DFT results

Crystal & Functional & Remark & Electron barrier from the first layer into the second [eV] \\
\hline
Na$_{0.5}$Ag$_{0.5}$SbO$_3$–SrTiO$_3$ heterointerface, coherently strained to (001)-oriented SrTiO$_3$ & a dielectric-dependent hybrid + SOC & this method failed a lab check: barrier for electrons & 1.687 \\